Within LDA, GaNiPtRh [F-43m] is found to have an orbital magnetic moment of the most magnetic element of 0.038 μ_B.